crystal, symmetry, functional, result, observed
HfMoGe2, No. 166, DFT-PBEsol, elastic constant C13 131.2 GPa; elastic constant C33 182.5 GPa; elastic constant C44 110.7 GPa; Drude plasma energy ħω_p averaged over directions 3.232 eV; Drude plasma frequency for light polarized in the basal plane 3.547 eV; unscreened plasma frequency along c 2.488 eV, -
Hg2SiS4, No. 121, DFT-PBEsol, elastic constant C13 32.19 GPa; elastic constant C33 50.94 GPa; elastic constant C44 23.68 GPa; Poisson's ratio (Hill) 0.316; aggregate compressional wave velocity VP 3.161 km/s; transverse sound velocity vt of the polycrystalline aggregate 1.640 km/s, -
ScTiTaO6, P-31c, DFT-PBEsol, elastic constant C13 116.4 GPa; elastic constant C33 214.6 GPa; elastic constant C44 93.85 GPa; Poisson's ratio (Hill) 0.286; aggregate compressional wave velocity VP 7.115 km/s; transverse sound velocity vt of the polycrystalline aggregate 3.894 km/s, -
SrHOI, No. 186, DFT-PBEsol, elastic constant C13 16.28 GPa; elastic constant C33 63.57 GPa; elastic constant C44 7.96 GPa; Poisson's ratio (Hill) 0.324; aggregate compressional wave velocity VP 3.435 km/s; transverse sound velocity vt of the polycrystalline aggregate 1.754 km/s, -
Ba2Zn2O2SeTe, No. 156, DFT-PBEsol, elastic constant C13 30.22 GPa; elastic constant C33 71.73 GPa; elastic constant C44 24.18 GPa; Poisson's ratio (Hill) 0.299; aggregate compressional wave velocity VP 3.846 km/s; transverse sound velocity vt of the polycrystalline aggregate 2.059 km/s, -
MgScS2, No. 166, DFT-PBEsol, elastic constant C13 58.85 GPa; elastic constant C33 154.3 GPa; elastic constant C44 67.60 GPa; Poisson's ratio (Hill) 0.239; aggregate compressional wave velocity VP 7.218 km/s; transverse sound velocity vt of the polycrystalline aggregate 4.225 km/s, -
TiPd2Sn, No. 139, DFT-r2SCAN, elastic constant C13 155.6 GPa; elastic constant C33 184.0 GPa; elastic constant C44 68.24 GPa; Drude plasma energy ħω_p averaged over directions 3.143 eV; Drude plasma frequency for light polarized in the basal plane 3.113 eV; unscreened plasma frequency along c 3.203 eV, -
lithium niobate-type MgTiO3, -, DFT-PBEsol, elastic constant C13 97.77 GPa; elastic constant C33 265.2 GPa; elastic constant C44 73.32 GPa; Poisson's ratio (Hill) 0.289, -
MnCo2Sn, P4/mmm, DFT-r2SCAN, elastic constant C13 115.7 GPa; elastic constant C33 201.5 GPa; elastic constant C44 126.6 GPa; maximum atom-resolved spin moment 3.497 μ_B; Poisson's ratio (Hill) 0.254; aggregate compressional wave velocity VP 5.446 km/s, "MnCo2Sn (L2_1, Fm-3m): ordered moment = 4 μB (for Mn)"
Na2HgSiSe4, No. 121, DFT-PBEsol, elastic constant C13 14.64 GPa; elastic constant C33 80.10 GPa; elastic constant C44 9.36 GPa; Poisson's ratio (Hill) 0.318; aggregate compressional wave velocity VP 2.939 km/s; transverse sound velocity vt of the polycrystalline aggregate 1.518 km/s, -
CoAgCu3, R3m, DFT-PBEsol, elastic constant C13 97.93 GPa; elastic constant C33 267.7 GPa; elastic constant C44 48.46 GPa; maximum atom-resolved spin moment 1.673 μ_B; Poisson's ratio (Hill) 0.335; aggregate compressional wave velocity VP 5.037 km/s, -
TlCoF6, R-3, DFT-PBEsol, elastic constant C13 22.98 GPa; elastic constant C33 66.42 GPa; elastic constant C44 32.78 GPa; maximum atom-resolved spin moment 3.053 μ_B; Poisson's ratio (Hill) 0.180; aggregate compressional wave velocity VP 2.955 km/s, -
YCoC, No. 131, DFT-PBEsol, elastic constant C13 87.73 GPa; elastic constant C33 200.0 GPa; elastic constant C44 46.69 GPa; maximum atom-resolved spin moment 0.297 μ_B; Poisson's ratio (Hill) 0.316; aggregate compressional wave velocity VP 6.235 km/s, -
Sr3AsClBr2, P4/mmm, DFT-PBEsol, elastic constant C13 8.43 GPa; elastic constant C33 80.07 GPa; elastic constant C44 13.70 GPa; Poisson's ratio (Hill) 0.241; aggregate compressional wave velocity VP 3.984 km/s; transverse sound velocity vt of the polycrystalline aggregate 2.327 km/s, -
Pb2SnI6, No. 166, DFT (LDA), elastic constant C13 11.36 GPa; elastic constant C33 23.19 GPa; elastic constant C44 8.10 GPa; Poisson's ratio (Hill) 0.289, -
KSnAs, No. 156, DFT (LDA), elastic constant C13 18.05 GPa; elastic constant C33 41.69 GPa; elastic constant C44 15.82 GPa; Poisson's ratio (Hill) 0.264; aggregate compressional wave velocity VP 3.565 km/s; transverse sound velocity vt of the polycrystalline aggregate 2.018 km/s, -